Calculated properties

monoclinic YHfZrO5Cl [P2_1/c] was studied in r2SCAN+rVV10, where its unit cell volume equals 484.9 Å³, its number of atoms in the cell equals 36 and its volume per atom equals 13.47 Å³.
Within LAK, LaFe4Sb12 [Im-3] is found to have a volume of the conventional unit cell of 860.9 Å³ and a number of formula units Z of 2.
Within r2SCAN, tetragonal Ca2Pd3O5 [P4_2/nmc] is found to have a unit cell volume of 969.6 Å³ and a number of atoms in the cell of 80.
Within PBEsol, tetragonal MgAgCd [I4mm] is found to have a cell volume (Z = 2) of 111.1 Å³.
Within r2SCAN, KYS2 [P-3m1] is found to have a unit cell volume (4 atoms) of 105.0 Å³.
trigonal Sc2H [P-3m1] was studied in PBE, where its unit-cell volume equals 103.3 Å³, its number of formula units Z equals 2 and its volume per atom equals 17.21 Å³.
Within r2SCAN+rVV10, ZrTiSe4 [C2/m] is found to have a cell volume of 286.8 Å³ and a number of atoms in the cell of 12.
Within r2SCAN, monoclinic TaTiCoRu5 [Pm] is found to have a volume of the unit cell of 111.1 Å³ and a number of atoms in the cell of 8.
tetragonal Pt2CdCu [P4/mmm] was studied in MACE-MPA-0 (machine-learned potential), where its volume of the unit cell equals 62.84 Å³ and its number of formula units Z equals 1.
Within HSE06, monoclinic Cs3AgAuI [C2/c] is found to have a conventional cell volume (Z = 4) of 1377 Å³.
LiSrLa3ZnSb2O12 [R3] was studied in r2SCAN, where its unit cell volume (hexagonal axes) equals 763.2 Å³, its number of formula units Z equals 3 and its volume per atom equals 12.72 Å³.
Within r2SCAN, orthorhombic ThMnB2 [Pnma] is found to have a unit cell volume of 214.1 Å³, a number of formula units Z of 4 and a volume per atom of 13.38 Å³.
Within MACE-MPA-0 (machine-learned potential), monoclinic KLiZnO2 [C2/m] is found to have a unit cell volume (Z = 4) of 268.9 Å³.
cubic perovskite LaCoO3 was studied in PET-OMat-S (machine-learned potential), where its unit cell volume equals 56.60 Å³ and its number of atoms in the cell equals 5.
monoclinic Pb4SeSTe2 [P2/m] was studied in PBE, where its cell volume equals 257.3 Å³ and its number of formula units Z equals 1.
Within PBE, RuVO4 [P-421m] is found to have a unit cell volume of 122.7 Å³, a number of atoms in the cell of 12 and a volume per atom of 10.22 Å³.